Computed values

DFT (PBE) gives NaCaSb (space group Pnma) a unit-cell volume of 353.9 Å³ and a number of atoms in the cell of 12.

BEEF-vdW predicts that Au2Ag (space group I4/mmm) has a cell volume V of 111.6 Å³ and a number of formula units Z of 2.